Computed values

| Formula | Space group | experimental value | Method | r2SCAN+SOC band gap [eV] |
|---|---|---|---|---|
| Ta12MoO33 | C2, #5 | - | r²SCAN+SOC | 2.77 |
| RbMg4AsP2 | P4/mmm, #123 | - | r²SCAN+SOC | 1.47 |
| calcite-type CdCO3 | - | - | r²SCAN+SOC | 3.47 |
| Rb2Sr2WO6 | C2/m, #12 | - | r²SCAN+SOC | 3.63 |
| AgS2Cl | C2/m | - | r²SCAN+SOC | 0.52 |
| ScAlF6 | Fm-3m, #225 | - | r²SCAN+SOC | 7.32 |
| Bi2InO4F | C2/m, #12 | - | r²SCAN+SOC | 2.51 |
| Ca(OH)Br | P63mc | - | r²SCAN+SOC | 5.04 |
| LiAl(IO3)4 | P-1 | - | r²SCAN+SOC | 3.92 |
| C12H13N3O4 | Cc, #9 | - | r²SCAN+SOC | 3.16 |
| AlOF | Pnma, #62 | - | r²SCAN+SOC | 6.33 |
| K3BeCl5 | I4/mcm, #140 | - | r²SCAN+SOC | 6.06 |
| Rb2LiSbCl6 | Fm-3m | - | r²SCAN+SOC | 3.02 |
| BaAs2Se4 | Cc, #9 | - | r²SCAN+SOC | 1.44 |
| calcite-type InBO3 | - | band gap 5.3 eV (calcite type, powder) | r²SCAN+SOC | 3.58 |
| K2NiF6 | Fm-3m | - | r²SCAN+SOC | 2.48 |
| C10H16ClN3O3 | P-1, #2 | - | r²SCAN+SOC | 1.94 |
| LiLaCe2N4 | Cmcm, #63 | - | r²SCAN+SOC | 1.02 |
| K5U2O4F9 | C2/c, #15 | - | r²SCAN+SOC | 2.69 |
| TiS2I2 | C2/m | - | r²SCAN+SOC | 0.67 |
| SrYAgF6 | P-31c, #163 | - | r²SCAN+SOC | 3.57 |
| KAgPo | P4/nmm | - | r²SCAN+SOC | 0.00 |
| Rb2MgCdCl6 | R-3m, #166 | - | r²SCAN+SOC | 4.35 |
| Li2HgZnCl6 | R3, #146 | - | r²SCAN+SOC | 2.74 |